## zinc-blende ZnS in F-43m
r2SCAN meta-GGA results
unit cell volume (8 atoms): 156.5 Å³

## orthorhombic Ag3GeS4 in Pmn21
GGA-PBEsol results
cell volume V (16 atoms): 344.4 Å³